compound & space group & method & refractive index at 23° from [001] at a wavelength of 589 nm & n(589 nm) at 44° from the a axis & refractive index along the b axis at 589 nm \\
\hline
VHP2O7 & P21 & r²SCAN+U shifted to the HSE06 gap & 1.62 & 1.68 & 1.71 \\